Calculations on monoclinic Zr2CoGe2 (C2/m, #12) with MACE-MPA-0 (machine-learned potential) yield a unit cell volume (20 atoms) of 340.6 Å³. Calculations on Sc2AlGa3N6 (Pm) with PBEsol yield a unit cell volume of 118.8 Å³ and a number of atoms in the cell of 12. Calculations on monoclinic HfZrI4Cl2 (C2, #5) with rev-vdW-DF2 yield a cell volume of 551.4 Å³, a number of formula units Z of 2 and a volume per atom of 34.46 Å³. Calculations on orthorhombic HfCoSi2 (Pmmm, #47) with PBE yield a volume of the unit cell (Z = 1) of 56.44 Å³ and a volume per atom of 14.11 Å³. With r²SCAN+rVV10, we obtain for Cd4Bi2O (I4/mmm) a cell volume V of 326.6 Å³ and a number of atoms in the cell of 14. With PBEsol, we obtain for cubic Th3CdN (Pm-3m, #221) a unit-cell volume (5 atoms) of 120.5 Å³ and a volume per atom of 24.10 Å³. Calculations on hexagonal FeBeSi (P63/mmc, #194) with r2SCAN yield a cell volume V of 59.52 Å³, a number of formula units Z of 2 and a volume per atom of 9.920 Å³. Calculations on Au3Ge (I4/mmm) with r2SCAN yield a unit cell volume (Z = 2) of 141.8 Å³. Calculations on trigonal Sr2TiTa2WO12 (P3, #143) with HSE06 yield a volume of the unit cell of 254.5 Å³ and a number of atoms in the cell of 18. With PBEsol, we obtain for trigonal CsTlHg2Sb2 (P-3m1, #164) a unit-cell volume of 206.4 Å³ and a number of formula units Z of 1. With PBE, we obtain for monoclinic ordered MgSn0.5Si0.5O3 (Cm, #8) a volume of the unit cell of 223.1 Å³, a number of atoms in the cell of 20 and a volume per atom of 11.15 Å³. Calculations on rhombohedral Sn4As3 (R-3m, #166) with r2SCAN yield a volume of the conventional unit cell (hexagonal axes, Z = 3) of 533.6 Å³. With SevenNet-l3i5 (machine-learned potential), we obtain for cubic BaZrO3 (Pm-3m, #221) a cell volume V (5 atoms) of 77.06 Å³. Calculations on Zr2TiNbN4 (I4/mmm) with r2SCAN yield a unit cell volume (16 atoms) of 178.6 Å³. Calculations on rhombohedral AuAg4 (R-3m, #166) with PET-OMAD-S (machine-learned potential) yield a unit cell volume (hexagonal axes, Z = 3) of 249.9 Å³. With HSE06, we obtain for rhombohedral Yb6NbO12 (R-3, #148) a volume of the conventional unit cell (hexagonal axes) of 735.2 Å³ and a number of atoms in the cell of 57.